Calculated properties

According to r²SCAN, Ba3In2Al3 in P63/mmc, #194 has a bulk modulus of 35 GPa.